DFT results

r2SCAN+rVV10 predicts that K₃BeF₅ (#140) has a magnetic moment of 0.00 μB/formula unit.